W-Mo-Be compound WMoBe4 (space group P-3m1, no. 164); r2SCAN meta-GGA; enthalpy of formation -0.33 eV atom⁻¹
Ta2Co (space group I4/mcm); PET-OMAD-S (machine-learned potential) (remark: without LO-TO splitting); maximum zone-center phonon frequency (no LO-TO splitting) 288 cm⁻¹